Computed values

Crystal, Space group, Theory, Remark, Result
Ba₂ZnO₃, C2/c, MACE-MPA-0 (machine-learned potential), -, unit cell volume 879.6 Å³; number of atoms in the cell 48
InGaAl₂O₆, R3m, MACE-MPA-0 (machine-learned potential), -, "unit cell volume (hexagonal axes, 30 atoms) 319.6 Å³; volume per atom 10.65 Å³"
MnWMoO7, R3, r2SCAN+U, -, unit cell volume (hexagonal axes) 596.1 Å³; number of atoms in the cell 30
manganese(II) oxide (MnO), P4₂/mnm, DFT (r2SCAN), -, unit cell volume (8 atoms) 107.9 Å³
CsLiTa2O6, Fm-3m, DFT-PBEsol, -, unit cell volume 520.4 Å³; number of formula units Z 4
NaAgTaNbO6, R3, DFT-PBEsol, -, unit cell volume (hexagonal axes) 390.2 Å³; number of formula units Z 3
CaPtAl₃, I4mm, DFT (r2SCAN), -, unit cell volume 196.0 Å³; number of atoms in the cell 10
MnWO4(SeO3), R-3m, r2SCAN+U+rVV10, -, unit cell volume (hexagonal axes) 3094 Å³; number of formula units Z 24; volume per atom 12.89 Å³
IrPt₂B₂, P6₃/mmc, DFT (r2SCAN), -, unit cell volume (Z = 2) 120.3 Å³
hexagonal tungsten trioxide, P6₃/mcm, DFT (r2SCAN), -, unit cell volume 360.7 Å³; number of atoms in the cell 24
orthorhombic tridymite (silica), C222₁, SevenNet-0 (machine-learned potential), -, unit cell volume (Z = 8) 379.2 Å³; volume per atom 15.80 Å³
YPd9Zn2, P4/mmm, DFT (r2SCAN), -, unit cell volume 185.3 Å³; number of atoms in the cell 12
KZrAsO5, C2/c, hybrid DFT (HSE06), -, unit cell volume 468.3 Å³; number of formula units Z 4
Ga₂Ti₅N₃, R-3m, DFT (r2SCAN), -, unit cell volume (hexagonal axes) 366.3 Å³; number of atoms in the cell 30
YBiSe, P4/nmm, rev-vdW-DF2, -, unit cell volume (Z = 2) 161.0 Å³
Zn₃Hg₂Se₅, R3m, SevenNet-l3i5 (machine-learned potential), -, "unit cell volume (hexagonal axes, 30 atoms) 792.3 Å³"
Cu₂HgGeSe₂Te₂, Fmm2, DFT (r2SCAN), -, unit cell volume 830.4 Å³; number of atoms in the cell 32
Ba₃SnTi₂O₉, Amm2, DFT-PBEsol, -, unit cell volume 396.5 Å³; number of atoms in the cell 30
cubic cesium calcium bromide, -, LAK, -, unit cell volume (5 atoms) 185.3 Å³
SrNbNO₂, P4mm, revPBE0, -, unit cell volume (Z = 1) 72.22 Å³
MnMoN₂, P-6m2, DFT-PBE, not the ground state, unit cell volume 38.28 Å³; number of formula units Z 1; volume per atom 9.571 Å³
W2S3Se, P3m1, PBE+D3(BJ), -, unit cell volume 107.9 Å³; number of formula units Z 1; volume per atom 17.99 Å³
wurtzite SiGe, -, DFT (r2SCAN), -, unit cell volume 85.12 Å³; number of atoms in the cell 4
simple cubic antimony, -, DFT-PBEsol, -, unit cell volume (1 atom) 29.29 Å³
Li₂PbGeSe₄, I-42m, DFT (r2SCAN), -, unit cell volume (Z = 2) 383.6 Å³; volume per atom 23.97 Å³
magnesium sulfide (MgS), P6₃mc, WC, -, unit cell volume (Z = 4) 185.0 Å³
Au₅InP, P4/mmm, vdW-DF2, -, unit cell volume 153.3 Å³; number of formula units Z 1
PbHg4Te3Se2, C2/m, DFT-PBEsol, -, unit cell volume (20 atoms) 527.3 Å³; volume per atom 26.36 Å³
Ru2Nb2C3, C2/m, MACE-MPA-0 (machine-learned potential), -, unit cell volume (14 atoms) 165.4 Å³; volume per atom 11.81 Å³
RuNiCoGa, F-43m, r2SCAN-L, -, unit cell volume 197.5 Å³; number of formula units Z 4; volume per atom 12.34 Å³
AlV2O4, Imma, DFT (r2SCAN), -, unit cell volume (Z = 8) 567.3 Å³; volume per atom 10.13 Å³
La₃Si₄Sn₂, C2/m, DFT (r2SCAN), -, unit cell volume 449.2 Å³; number of formula units Z 2; volume per atom 24.95 Å³